orthorhombic intermetallic Co2NiCuAl4 [Pmm2] by DFT-PBEsol → volume of the unit cell (8 atoms) 93.97 Å³, volume per atom 11.75 Å³
tetragonal lanthanum copper nitride (LaCuN) [P4_2/mmc] by DFT-r2SCAN → volume of the unit cell 103.2 Å³, number of atoms in the cell 6, volume per atom 17.20 Å³
monoclinic palladium titanium oxide (Pd2TiO6) [P2/m] by r2SCANh → volume of the unit cell (Z = 2) 186.7 Å³
triclinic Cd15Zn16AlPTe31 [P1] by HSEsol → volume of the unit cell 1947 Å³, number of atoms in the cell 64, volume per atom 30.42 Å³